DFT-r2SCAN predicts that CaZnGa [P-6m2, hexagonal] has a unit cell volume (3 atoms) of 63.42 Å³.